Simulation summary

MnNiSb6 (C2/m) / DFT-r2SCAN / density of states at the Fermi level with spin-orbit coupling: 0.45 per eV per atom
WTa3 (Cmmm) / DFT-r2SCAN / density of states at the Fermi level with spin-orbit coupling: 1.00 per eV per atom / atomization energy per atom with SOC: 7.56 eV per atom
Ru2PaGd (P4/mmm) / DFT-r2SCAN / density of states at the Fermi level with spin-orbit coupling: 0.75 per eV per atom
Sn3Ir4MgLa2 (P-4m2) / DFT-r2SCAN / density of states at the Fermi level with spin-orbit coupling: 0.59 per eV per atom
PtPd4CrP (P4/mmm) / DFT-r2SCAN / density of states at the Fermi level with spin-orbit coupling: 0.46 per eV per atom
NbZrHf2O (P4/mmm) / DFT-r2SCAN / density of states at the Fermi level with spin-orbit coupling: 0.52 per eV per atom / atomization energy per atom with SOC: 6.46 eV per atom
BiY4As2Te (P2/m) / r2SCAN+rVV10 / density of states at the Fermi level with spin-orbit coupling: 0.26 per eV per atom
Mg3HfCo8 (P3m1) / DFT-r2SCAN / density of states at the Fermi level with spin-orbit coupling: 0.78 per eV per atom / atomization energy per atom with SOC: 4.09 eV per atom
ZnAuAg (Imm2) / DFT-r2SCAN / density of states at the Fermi level with spin-orbit coupling: 0.25 per eV per atom
Mo13Ta3 (Amm2) / DFT-r2SCAN / density of states at the Fermi level with spin-orbit coupling: 0.50 per eV per atom
Ba2Mg2SnSi (P4mm) / DFT-r2SCAN / density of states at the Fermi level with spin-orbit coupling: 0.08 per eV per atom
Pa2La2Te7 (Imm2) / r2SCAN+rVV10 / density of states at the Fermi level with spin-orbit coupling: 0.24 per eV per atom
Ca3MgPt3 (Cmcm) / DFT-r2SCAN / density of states at the Fermi level with spin-orbit coupling: 0.36 per eV per atom / atomization energy per atom with SOC: 4.26 eV per atom
GaAuTe3 (P-1) / r2SCAN+rVV10 / density of states at the Fermi level with spin-orbit coupling: 0.05 per eV per atom
RhPdPt2 (R-3m) / DFT-r2SCAN / density of states at the Fermi level with spin-orbit coupling: 1.22 per eV per atom
ZrHfMg3 (P63mc) / DFT-r2SCAN / density of states at the Fermi level with spin-orbit coupling: 0.66 per eV per atom / atomization energy per atom with SOC: 3.25 eV per atom
RhYSb (P-62m) / DFT-r2SCAN / density of states at the Fermi level with spin-orbit coupling: 0.54 per eV per atom
FeCoIr2Be2Si2 (P-4m2) / DFT-r2SCAN / density of states at the Fermi level with spin-orbit coupling: 0.17 per eV per atom / atomization energy per atom with SOC: 5.42 eV per atom
rutile-type IrO2 / DFT-r2SCAN / density of states at the Fermi level with spin-orbit coupling: 0.46 per eV per atom / atomization energy per atom with SOC: 5.01 eV per atom [experiment: cohesive energy 4.6736 eV per atom (tetragonal, 0 K)]
Zr2HfC2 (C2/c) / DFT-r2SCAN / density of states at the Fermi level with spin-orbit coupling: 0.45 per eV per atom / atomization energy per atom with SOC: 7.33 eV per atom
Ga2Pt3Ba (P6/mmm) / DFT-r2SCAN / density of states at the Fermi level with spin-orbit coupling: 0.28 per eV per atom
Pt2PdMn (I4/mmm) / DFT-r2SCAN / density of states at the Fermi level with spin-orbit coupling: 1.05 per eV per atom
LaRh6GeSb3 (P-6m2) / DFT-r2SCAN / density of states at the Fermi level with spin-orbit coupling: 0.55 per eV per atom
Pt6Rh2V (C2/m) / DFT-r2SCAN / density of states at the Fermi level with spin-orbit coupling: 1.10 per eV per atom / atomization energy per atom with SOC: 5.37 eV per atom